Task: estimate the DFT-r2SCAN result for NiCu₃Zn₂ (space group C2/m, #12).
Answer: average atomic basin volume of nickel from Bader analysis 12.3 Å^3, average atomic basin volume of copper from Bader analysis 11.7 Å^3 and average atomic basin volume of zinc from Bader analysis 11.8 Å^3

Q: What does DFT-HSE06 give for electron carriers in half-Heusler HoNiSb?
A: The thermoelectric power at 600 K and a carrier density of 1e+18 cm⁻³ is -69 uV/K, the thermoelectric power at 600 K and a carrier density of 1e+19 cm⁻³ is -422 uV/K, the thermoelectric power at 600 K and a carrier density of 1e+20 cm⁻³ is -263 uV/K and the thermoelectric power at 600 K and a carrier density of 1e+21 cm⁻³ is -90 uV/K.